Computed values

Crystal, Symmetry, System, lab value, Theory, Result
tetragonal LGSe (LiGaSe2), No. 122, element: Se, -, "a learned potential, harmonic, on a structure that the potential relaxed and DFT didn't", ratio of the lowest phonon gap's upper edge to its lower (1 if there is no gap) by a learned potential 1.19; zero-point energy by a learned potential 38.3 meV per atom; vibrational entropy at 298 K by a learned potential 125.6 J/(mol K); mean frequency of Se's vibrations by a learned potential 148 cm⁻¹; root-mean-square displacement of Se along one axis at 298 K by a learned potential 0.111 Å
triclinic Na5Mn2AlF12, No. 2, -, -, "a learned potential, harmonic, on a structure that the potential relaxed and DFT didn't", ratio of the lowest phonon gap's upper edge to its lower (1 if there is no gap) by a learned potential 1.03; zero-point energy by a learned potential 48.6 meV per atom; vibrational entropy at 298 K by a learned potential 506 J/(mol K)
triclinic LaPd2VO6, No. 2, -, -, "PET-MAD, harmonic, on a structure that the potential relaxed and DFT didn't", ratio of the lowest phonon gap's upper edge to its lower (1 if there is no gap) by a learned potential 1.06; zero-point energy by a learned potential 64.1 meV per atom; vibrational entropy at 298 K by a learned potential 219 J/(mol K)
YNiCoO4, P21/m, -, -, "PET-OMat, harmonic, on a structure that the potential relaxed and DFT didn't", ratio of the lowest phonon gap's upper edge to its lower (1 if there is no gap) by a learned potential 1; zero-point energy by a learned potential 64.7 meV per atom; vibrational entropy at 298 K by a learned potential 126.0 J/(mol K)
monoclinic ZnSn2SiO5, No. 4, -, -, "PET-MAD, harmonic, on a structure that the potential relaxed and DFT didn't", ratio of the lowest phonon gap's upper edge to its lower (1 if there is no gap) by a learned potential 1.18; zero-point energy by a learned potential 66.4 meV per atom; vibrational entropy at 298 K by a learned potential 210.6 J/(mol K)
hexagonal Pr3HfAs2F7, No. 185, -, -, "a learned potential, harmonic, on a structure that the potential relaxed and DFT didn't", ratio of the lowest phonon gap's upper edge to its lower (1 if there is no gap) by a learned potential 1; zero-point energy by a learned potential 41.0 meV per atom; vibrational entropy at 298 K by a learned potential 376 J/(mol K)
Ag5PO4, P-1, -, -, "PET-MAD, harmonic, on a structure that the potential relaxed and DFT didn't", ratio of the lowest phonon gap's upper edge to its lower (1 if there is no gap) by a learned potential 1.25; zero-point energy by a learned potential 53.9 meV per atom; vibrational entropy at 298 K by a learned potential 318 J/(mol K)
chalcopyrite lithium indium telluride (LiInTe2), No. 122, -, -, "a learned potential, harmonic, on a structure that the potential relaxed and DFT didn't", ratio of the lowest phonon gap's upper edge to its lower (1 if there is no gap) by a learned potential 1.23; zero-point energy by a learned potential 29.5 meV per atom; vibrational entropy at 298 K by a learned potential 159.2 J/(mol K)
trigonal LaAgZnAs2, No. 156, -, -, "a learned potential, harmonic, on a structure that the potential relaxed and DFT didn't", ratio of the lowest phonon gap's upper edge to its lower (1 if there is no gap) by a learned potential 1; zero-point energy by a learned potential 23.9 meV per atom; vibrational entropy at 298 K by a learned potential 198.5 J/(mol K)
FeTa2O6, P42/mnm, -, -, "a learned potential, harmonic, on a structure that the potential relaxed and DFT didn't", ratio of the lowest phonon gap's upper edge to its lower (1 if there is no gap) by a learned potential 1; zero-point energy by a learned potential 67.3 meV per atom; vibrational entropy at 298 K by a learned potential 181.8 J/(mol K)
hexagonal calcium sulfate (CaSO4), No. 180, -, "standard entropy 108.4 J/(mol K) (soluble β, 298.15 K)", "a learned potential, harmonic, on a structure that the potential relaxed and DFT didn't", ratio of the lowest phonon gap's upper edge to its lower (1 if there is no gap) by a learned potential 1.22; zero-point energy by a learned potential 93.2 meV per atom; vibrational entropy at 298 K by a learned potential 106.8 J/(mol K)
monoclinic K2BaYSe3I, No. 11, -, -, "a learned potential, harmonic, on a structure that the potential relaxed and DFT didn't", ratio of the lowest phonon gap's upper edge to its lower (1 if there is no gap) by a learned potential 1; zero-point energy by a learned potential 21.0 meV per atom; vibrational entropy at 298 K by a learned potential 343.2 J/(mol K)